## Zr2PS (R3m)
r²SCAN results
unit-cell volume (hexagonal axes): 221.2 Å³
number of formula units Z: 3

## InGa<sub>3</sub>AlP<sub>5</sub> (Imm2, #44)
PET-MAD-S 1.6 (machine-learned potential) results
unit-cell volume: 426.5 Å³
number of formula units Z: 2

## VSeSN<sub>3</sub>Cl<sub>2</sub> (P-1, #2)
rev-vdW-DF2 results
volume of the unit cell: 300.3 Å³
number of formula units Z: 2
volume per atom: 18.77 Å³

## ZrSn<sub>3</sub>Te<sub>8</sub> (R-3m, #166)
PET-OMat-S (machine-learned potential) results
cell volume V (hexagonal axes): 1218 Å³
number of formula units Z: 3
volume per atom: 33.82 Å³

## PtS (P42/mmc)
GGA-PBE results
conventional cell volume (4 atoms): 76.29 Å³
volume per atom: 19.07 Å³

## KNaCu<sub>2</sub>Br<sub>4</sub> (I222, #23)
r²SCAN results
conventional cell volume: 470.5 Å³
number of formula units Z: 2

## MoMnN (I-4m2)
GGA-PBE results
unit cell volume (Z = 4): 133.4 Å³

## NaMnSe<sub>2</sub> (I-42d, #122)
GGA-PBE results
cell volume: 392.0 Å³
number of atoms in the cell: 16

## Pt<sub>5</sub>Te<sub>6</sub> (R-3m, #166)
r2SCAN+D4 results
cell volume (hexagonal axes): 1554 Å³
number of atoms in the cell: 66
volume per atom: 23.54 Å³

## Sr<sub>2</sub>ZnGa<sub>3</sub>Al<sub>4</sub> (P-4m2, #115)
vdW-DF3-opt1 results
unit cell volume: 205.5 Å³
number of formula units Z: 1

## Ti<sub>2</sub>CF<sub>2</sub> (P-3m1, #164)
rVV10 results
cell volume V (Z = 1): 57.05 Å³
volume per atom: 11.41 Å³

## AuAgCl6 (P312)
PET-MAD-S 1.6+D3(BJ) (machine-learned potential) results
volume of the conventional unit cell: 185.3 Å³
number of formula units Z: 1
volume per atom: 23.16 Å³

## Cu2Mg(PO4)2 (P21/c)
r2SCAN+U results
conventional cell volume: 312.5 Å³
number of atoms in the cell: 26

## Nd<sub>10</sub>OSe<sub>14</sub> (I4<sub>1</sub>/acd, #142)
LAK results
unit cell volume (200 atoms): 5372 Å³

## Ta<sub>4</sub>Mo<sub>2</sub>C<sub>5</sub> (C2, #5)
PET-MAD-S 1.6 (machine-learned potential) results
cell volume: 258.8 Å³
number of atoms in the cell: 22
volume per atom: 11.76 Å³

## SnGe<sub>6</sub>Si (P3m1, #156)
r²SCAN results
conventional cell volume: 191.1 Å³
number of atoms in the cell: 8

## Rb4KFe3O6 (I-42d)
PBE+U results
cell volume: 1147 Å³
number of atoms in the cell: 56

## Sr<sub>3</sub>Al<sub>2</sub>As<sub>4</sub> (C2/c, #15)
r²SCAN results
unit cell volume (36 atoms): 971.9 Å³

## AuIn2SnBi (P3m1)
GGA-PBEsol results
cell volume V (5 atoms): 133.4 Å³
volume per atom: 26.67 Å³

## RuIrCu<sub>3</sub>Al<sub>5</sub> (Cm, #8)
MACE-MPA-0 (machine-learned potential) results
unit cell volume (Z = 2): 289.9 Å³
volume per atom: 14.50 Å³

## BiSbSe2Te (P2/m)
PET-OMat-S+D3(BJ) (machine-learned potential) results
unit cell volume (Z = 2): 290.8 Å³

## YScBN<sub>3</sub> (P3m1, #156)
PET-MAD-S 1.6 (machine-learned potential) results
conventional cell volume: 62.77 Å³
number of atoms in the cell: 6
volume per atom: 10.46 Å³

## NiAs-type MoN (P63/mmc)
PW91 results
unit cell volume (4 atoms): 40.36 Å³
volume per atom: 10.09 Å³

## InAu<sub>2</sub>Sb<sub>3</sub> (P3m1, #156)
GGA-PBE results
unit cell volume: 191.1 Å³
number of atoms in the cell: 6

## MoCuAsS (R3m, #160)
r2SCAN+rVV10 results
unit cell volume (hexagonal axes): 195.2 Å³
number of atoms in the cell: 12

## W2B (I4/mcm)
r2SCAN+SOC results
conventional cell volume (12 atoms): 147.1 Å³
volume per atom: 12.26 Å³

## Cd<sub>5</sub>STe<sub>2</sub>Se<sub>2</sub> (C2/m, #12)
GGA-PBEsol results
unit cell volume: 471.6 Å³
number of formula units Z: 2

## RuW<sub>3</sub>O<sub>8</sub> (Immm, #71)
GGA-PBEsol results
volume of the unit cell: 261.1 Å³
number of atoms in the cell: 24

## SrCu<sub>2</sub>(BO<sub>3</sub>)<sub>2</sub> (strontium copper borate) (I-42m, #121)
r²SCAN results
conventional cell volume (Z = 4): 540.8 Å³

## In2Al2P3As (Amm2)
MACE-MPA-0 (machine-learned potential) results
unit cell volume: 385.5 Å³
number of formula units Z: 2
volume per atom: 24.09 Å³

## PaCo<sub>2</sub>Be<sub>2</sub> (I4/mmm, #139)
r²SCAN results
cell volume V (Z = 2): 124.7 Å³

## K3AgH4 (Imm2)
HSE06 results
unit cell volume (16 atoms): 323.0 Å³